First-principles data

Within GGA-PBEsol, Pb2In2O5 (P4/mmm) (remark: doubtful) is found to have an average electron effective mass of 0.31 mₑ.
Within r2SCAN+rVV10, Sr3OTe2 (C2/c) is found to have an average electron effective mass of 0.91 mₑ.
Ba2HfSe4 (I4/mmm) was studied in OFR2, where its average electron effective mass equals 0.22 mₑ.
KCr2Cl6 (P-31m) was studied in r2SCAN+U+rVV10, where its average electron effective mass equals 11.00 mₑ.
Cu2AlIn5P4S4 (I-42m) was studied in GGA-PBEsol (remark: doubtful: the gap is so narrow that the bands may be inverted), where its average electron effective mass equals 0.06 mₑ.
BaSbAsO6 (P312) was studied in TPSS, where its average electron effective mass equals 0.46 mₑ.
Within HSE06 hybrid DFT, KSnAs (P3m1) is found to have an average electron effective mass of 0.10 mₑ.
Within r2SCAN meta-GGA, Cs4CdZnGe2 (C2/m) (biaxially strained by +3% in the (001) plane) is found to have an average electron effective mass of 0.53 mₑ.
Zn3HgS2Se2 (C2) was studied in r2SCAN meta-GGA, where its average electron effective mass equals 0.13 mₑ.
MgCd2SSe2 (Cm) was studied in HSE06 hybrid DFT, where its average electron effective mass equals 0.17 mₑ.
Within PBEsol+D3(BJ), Na3GaH6 (Fm-3m) is found to have an average electron effective mass of 0.32 mₑ.
Within GGA-PBEsol, InSbO3 (R3m) is found to have an average electron effective mass of 0.44 mₑ.
Within GGA-PBEsol, KGaGeSeS3 (P1) is found to have an average electron effective mass of 0.43 mₑ.
Within AM05, YAlSbAsO8 (I-4m2) is found to have an average electron effective mass of 0.34 mₑ.
C17H18O5 (C2) was studied in r2SCAN+rVV10, where its average electron effective mass equals 40.00 mₑ.
Within WC, CaSn2S3 (P-3m1) is found to have an average electron effective mass of 0.20 mₑ.